Simulation summary

Formula, Space group, Method, Cell volume V (9 atoms) [Å³], Volume per atom [Å³]
Sn2TeS6, P-31m, r²SCAN+D3(BJ), 212.8, 23.65